Computed values

DFT (PBEsol) run on NbTaW4 (Cmmm, orthorhombic) finished: cell volume V = 194.7 Å³, number of atoms in the cell = 12, volume per atom = 16.22 Å³
DFT (PBE) run on gallium vanadate (Cmmm, orthorhombic) finished: cell volume V = 123.6 Å³, number of formula units Z = 2, volume per atom = 10.30 Å³
r²SCAN+rVV10 run on CsDySb2Se5 (Pnma, orthorhombic) finished: cell volume V (36 atoms) = 1095 Å³
DFT (LDA) run on Ti4CN3 (Cmmm, orthorhombic) finished: cell volume V = 148.6 Å³, number of formula units Z = 2
DFT (PBE) run on AlGaMgS4 (R3m, rhombohedral) finished: cell volume V (hexagonal axes, Z = 3) = 439.1 Å³
DFT (PBE) run on Nb3Se2S4 (P-6m2, hexagonal) finished: cell volume V (9 atoms) = 207.2 Å³, volume per atom = 23.02 Å³
DFT (PBEsol) run on TaNbRh4Al6 (I4/mmm, tetragonal) finished: cell volume V (24 atoms) = 340.7 Å³, volume per atom = 14.19 Å³
r²SCAN+rVV10 run on CsSi4(SeH)3Se7 (P1, triclinic) finished: cell volume V = 510.3 Å³, number of formula units Z = 1
AM05 run on LiCd2GaS4 (I-42m, tetragonal) finished: cell volume V (16 atoms) = 361.3 Å³
r²SCAN+rVV10 run on Cm2Sb (I4/mmm, tetragonal) finished: cell volume V = 351.1 Å³, number of atoms in the cell = 12
DFT (LDA) run on Ni6In2C (Fm-3m, cubic) finished: cell volume V (Z = 4) = 408.4 Å³, volume per atom = 11.35 Å³
DFT (PBEsol) run on Sr4Pd4Au4As4BiSb3 (I4mm, tetragonal) finished: cell volume V = 904.4 Å³, number of atoms in the cell = 40, volume per atom = 22.61 Å³
PET-OMat-S (machine-learned potential) run on CsAuS3 (C2/c, monoclinic) finished: cell volume V = 660.9 Å³, number of atoms in the cell = 20
optB88-vdW run on GeBiSbTe4 (I-4m2, tetragonal) finished: cell volume V (14 atoms) = 466.2 Å³
r²SCAN+U run on CuFeF4 (Pc) finished: cell volume V (Z = 2) = 140.5 Å³
DFT (r2SCAN) run on Ti11Si5 (Amm2, orthorhombic) finished: cell volume V = 502.1 Å³, number of formula units Z = 2
PET-OMAD-S (machine-learned potential) run on PbZrSe3 (Pnma, orthorhombic) finished: cell volume V (Z = 4) = 526.0 Å³, volume per atom = 26.30 Å³
MACE-MPA-0 (machine-learned potential) run on MnCo (P-6m2, hexagonal) finished: cell volume V (2 atoms) = 20.96 Å³
r²SCAN+D3(BJ) run on SnGeS2Se2 (Pm) finished: cell volume V = 137.5 Å³, number of formula units Z = 1
DFT (r2SCAN) run on Ge2MoN4 (R3m, rhombohedral) finished: cell volume V (hexagonal axes, Z = 3) = 243.6 Å³
DFT (r2SCAN) run on La2Pt3Al9 (C2/c, monoclinic) finished: cell volume V (56 atoms) = 994.0 Å³, volume per atom = 17.75 Å³
r²SCAN+rVV10 run on Li3AuS2 (Ibam, orthorhombic) finished: cell volume V (24 atoms) = 403.4 Å³, volume per atom = 16.81 Å³
DFT (r2SCAN) run on TaCrC2 (P4/mmm, tetragonal) finished: cell volume V (4 atoms) = 41.44 Å³, volume per atom = 10.36 Å³
DFT (PBEsol) run on CoNbO4 (Cmmm, orthorhombic) finished: cell volume V (Z = 2) = 120.4 Å³
DFT (r2SCAN) run on KGdO2 (R-3m) finished: cell volume V (hexagonal axes, 12 atoms) = 199.4 Å³, volume per atom = 16.62 Å³
DFT (r2SCAN) run on Y2ScIn (P4/mmm, tetragonal) finished: cell volume V (4 atoms) = 108.5 Å³, volume per atom = 27.13 Å³
DFT (PBEsol) run on niobium oxyphosphate (P4/nmm, tetragonal) finished: cell volume V = 171.6 Å³, number of formula units Z = 2
DFT (PBEsol) run on NiPtCu12 (P-1, triclinic) finished: cell volume V = 161.7 Å³, number of atoms in the cell = 14
DFT (LDA) run on HfTiSi2O8 (I-4m2) finished: cell volume V = 240.3 Å³, number of formula units Z = 2, volume per atom = 10.01 Å³
DFT (r2SCAN) run on TiWAgCu2 (I4mm, tetragonal) finished: cell volume V (Z = 2) = 144.8 Å³
DFT (PBEsol) run on KMnVF6 (P312, trigonal) finished: cell volume V = 142.8 Å³, number of atoms in the cell = 9, volume per atom = 15.87 Å³
DFT (r2SCAN) run on Pd2Te (P6_3/mmc, hexagonal) finished: cell volume V (Z = 2) = 117.1 Å³